{"formula": "monoclinic AlNbO₄", "case": "free carriers (electrons)", "xc": "HSE06+SOC", "thermoelectric power (TEP) at 900 K with doping of 1e+18 per cubic centimetre [μV K⁻¹]": -749, "thermoelectric power (TEP) at 900 K with doping of 1e+19 per cubic centimetre [μV K⁻¹]": -551, "thermoelectric power (TEP) at 900 K with doping of 1e+20 per cubic centimetre [μV K⁻¹]": -354, "thermoelectric power (TEP) at 900 K with doping of 1e+21 per cubic centimetre [μV K⁻¹]": -166}
{"formula": "C8H8N2Na2O14U", "sg": "P-1", "xc": "r²SCAN+U", "splitting of the top two valence bands [eV]": 0.19}
{"formula": "Cl₆CsCuI", "sg": "P1", "xc": "r²SCAN+rVV10", "E_hull [meV atom⁻¹]": 72, "atomization energy per atom [eV atom⁻¹]": 2.51, "ρ [g/cm3]": 3.28, "formation enthalpy with spin-orbit coupling [eV atom⁻¹]": -0.932}
{"formula": "F₂STh", "sg": "Pmmn", "xc": "DFT (r2SCAN)", "electron DOS mass mde [m_0]": 12, "effective density of states at the conduction band edge at 300 K [cm^-3]": 1.1e+21, "energy difference between the first and second conduction bands [eV]": 0.00, "mh* [m_0]": 0.69, "hole density-of-states effective mass [m_0]": 0.86, "effective density of states for holes at T = 300 K [cm^-3]": 2e+19}
{"formula": "Mg2Ga2Se3S2", "sg": "P-3m1", "case": "at 300 K", "xc": "r²SCAN+rVV10", "median MFP of heat-carrying phonons [nm]": 54, "median speed of heat-carrying phonons [km s⁻¹]": 2.3, "median τ of heat-carrying phonons [ps]": 22}
{"formula": "non-crystalline Ta₀.₅Hf₀.₃₅Nb₀.₁₅O₂.₃₃", "xc": "DFT (r2SCAN)", "remark": "a learned potential made the glass", "zero-frequency dielectric constant": 18.239}
{"formula": "CrRu₃Si₃", "sg": "Pnma", "xc": "DFT (r2SCAN)", "compression modulus [GPa]": 237}
{"formula": "BaIrO₆Sc (112̄0)", "sg": "P312", "case": "slab thickness = 8.0 Å", "xc": "r²SCAN+rVV10", "mean density of states in a window of roughly ±0.2 eV centred on EF [states/eV per atom]": 0.361, "spin polarization near the Fermi level [%]": 74.26, "maximum spin magnetic moment on a single atom [μ_B]": 1.105}
{"formula": "Ba₂NpO₆Ti", "sg": "Fm3̄m", "xc": "r²SCAN+U", "Ba-site Vzz [×10²¹ V/m²]": 0.00, "Ti-site Vzz [×10²¹ V/m²]": 0.00, "O-site Vzz [×10²¹ V/m²]": 0.72, "electric field gradient asymmetry η at the oxygen nucleus": 0.00, "modulus of the oxygen nuclear quadrupole coupling e²Qq/h [MHz]": 0.445, "highest NQR transition frequency for O [MHz]": 0.133}
{"formula": "Rh2Ir9Pt", "sg": "P4/mmm", "xc": "DFT (r2SCAN)", "N(EF) [per eV per atom]": 1.07}
{"formula": "CmVO4", "sg": "I41/amd", "xc": "r²SCAN shifted to the HSE06 gap", "photon energy at which the direct absorption coefficient reaches 1 μm⁻¹ [eV]": 4.34, "calculated offset of the absorption onset above the band gap [eV]": 0.13, "photon energy at which the direct absorption coefficient reaches 10 μm⁻¹ [eV]": 4.88, "direct absorption coefficient at 589 nm [per μm]": 0.00, "limiting efficiency of a 0.5-micrometre-thick solar cell based on the direct absorption spectrum [%]": 0.0}
{"formula": "AgAlSSe", "sg": "Cc", "case": "absolute temperature 300 K", "xc": "DFT (r2SCAN)", "lattice heat conductivity [W/m-K]": 0.84, "lattice thermal conductivity κ_pure of isotopically pure material [W/m-K]": 0.84, "lattice thermal conductivity including grain-boundary scattering (100 nm grains) [W/m-K]": 0.68, "lattice thermal diffusivity (D_lat) [mm²/s]": 0.51, "constant-volume heat capacity [MJ/(m³ K)]": 1.64, "heat-capacity-weighted relative anharmonic linewidth (% of phonon frequency)": 4.5}
{"formula": "CuSO₄·5H₂O", "sg": "P1̄", "xc": "r²SCAN+rVV10 shifted to the HSE06 gap", "photon energy at which the direct absorption coefficient reaches 1 μm⁻¹ [eV]": 4.58, "calculated offset of the absorption onset above the band gap [eV]": 0.01, "photon energy at which the direct absorption coefficient reaches 10 μm⁻¹ [eV]": 6.91, "direct absorption coefficient at 589 nm [per μm]": 0.00, "limiting efficiency of a 0.5-micrometre-thick solar cell based on the direct absorption spectrum [%]": 0.0}
{"formula": "Cl₆Fr₂InLa", "sg": "Fm3̄m", "xc": "r²SCAN+SOC", "valence-band spin splitting Δv [meV]": 0.00, "k-linear spin-splitting coefficient of the valence band [eV Å]": 0.00, "spin-orbit-induced spin splitting in the conduction band [meV]": 0.00, "CB spin-splitting coefficient α [eV Å]": 0.00}
{"formula": "MnO₆Sr₂Ti", "sg": "Fm3̄m", "case": "absolute temperature 300 K", "xc": "r²SCAN+U", "frequency at which the normalised accumulated lattice thermal conductivity for 100 nm crystallites reaches 50% [1/cm]": 179, "frequency at which the normalised accumulated lattice thermal conductivity for 100 nm crystallites reaches 90% [1/cm]": 379}
{"formula": "Ag₉InLa₂Mg₂", "sg": "C222", "xc": "DFT (r2SCAN)", "avg. Bader charge (La) [e]": 1.53, "avg. Bader charge (Mg) [e]": 1.53, "avg. Bader charge (Ag) [e]": -0.66, "avg. Bader charge (In) [e]": -0.15}